Calculated properties

Crystal, Space group, System, Theory, Remark, Formation energy [eV/atom]
BiGa3O6, No. 57, spin polarization neglected, r2SCAN+U+rVV10, -, -1.97
PbSnSeTe, Pmm2, -, PET-OMAD-S (machine-learned potential), -, -0.40
FSSb, No. 33, -, r2SCAN+rVV10, -, -1.24
Pd7Ti, No. 139, -, vdW-DF2, -, -0.34
Ni0.75Pd0.25Ge, Pnma, random alloy, r2SCAN, -, -0.28
Ga3MnTi6, No. 11, -, r2SCAN, -, -0.36
Ge2Mn6Mo3Ti, No. 156, -, r2SCAN, -, -0.08
Ag5S7Si2, No. 9, -, r2SCAN, -, -0.40
H6LiNaO6Pt, No. 143, -, optB86b-vdW, doubtful: it includes the strain energy of another functional's geometry, -1.21
Au2YZn, No. 62, -, r2SCAN, -, -0.70
C2NiTb, No. 38, -, PBEsol, -, -0.39
Zr2Mn3Ga, P63/mmc, -, r2SCAN, -, -0.32
Ag2PbNpCl8, P-1, -, r2SCAN+rVV10, -, -1.46
CoFe2Ni2, No. 166, -, r2SCAN, -, 0.00
GeLi2S4Yb, No. 121, -, r2SCAN+rVV10, -, -1.37
Ag8Al15Cu8S32Tc, No. 81, -, r2SCAN, -, -0.85